* MgMoF6 (P-31c): r2SCAN+U total magnetic moment 0.00 μB per formula unit
* K2CoV2O7 (P-42_1m): r2SCAN+U (remark: the magnetic order is undecided) total magnetic moment 3.0 μB per formula unit
* rock-salt ScN: r2SCAN+rVV10 total magnetic moment 0.00 μB per formula unit
* Rb2ZrTe3 (P2_1/c): DFT-r2SCAN total magnetic moment 0.00 μB per formula unit
* KNaMnH6 (F-43m): DFT (LDA) (remark: another spin order may be lower) total magnetic moment 3.00 μB per formula unit
* ZnInAlS4 (I-4): DFT-HSE06 total magnetic moment 0.00 μB per formula unit
* Na2HSiTe3O12F (Cm): HSEsol total magnetic moment 0.00 μB per formula unit
* VZr2 (P6/mmm): r2SCAN+D3(BJ)-ATM (remark: another spin order may be lower) total magnetic moment 1.36 μB per formula unit
* Nd2Ru2O7 (Fd-3m): DFT-r2SCAN (remark: 4f moments left out; the magnetic order is undecided) total magnetic moment 0.00 μB per formula unit
* Fe3Co6Ni2Pd4 (P1): HSEsol (remark: another spin order may be lower) total magnetic moment 24.56 μB per formula unit
* NaCd4As3 (R-3m): DFT-r2SCAN total magnetic moment 0.00 μB per formula unit
* TlBaLaSi3O9 (Cc): DFT-r2SCAN total magnetic moment 0.00 μB per formula unit
* K3Ba3IrO8 (R-3m): DFT-r2SCAN total magnetic moment 2.00 μB per formula unit
* MoBr2Cl2 (C2/m): HSE12s (remark: other calculations of this phase find no net moment) total magnetic moment 1.00 μB per formula unit
* FeRuSi2 (P2_1): DFT-r2SCAN total magnetic moment 0.00 μB per formula unit
* MgPtSc8Te8 (R-3): DFT-r2SCAN total magnetic moment 0.00 μB per formula unit
* CsBrF6 (R-3): r2SCAN+rVV10 total magnetic moment 0.00 μB per formula unit
* CrAg8 (I4/mmm): DFT-r2SCAN total magnetic moment 4.48 μB per formula unit
* La2ZnTi3O10 (I-4m2): DFT-HSE06 total magnetic moment 0.00 μB per formula unit
* Sc2Ni2Si (Immm): DFT-PBEsol total magnetic moment 0.00 μB per formula unit
* wurtz-kesterite Li2ZnSnSe4: r2SCAN+rVV10 total magnetic moment 0.00 μB per formula unit
* VFeAu4 (Cmmm): PBEsol+SOC (remark: doubtful) total magnetic moment 0.00 μB per formula unit
* Sr2ScReO6 (Fm-3m): PW91 (remark: doubtful; another spin order may be lower) total magnetic moment 0.76 μB per formula unit
* LiSr2RuO6 (I4/m): DFT-HSE06 total magnetic moment 1.0 μB per formula unit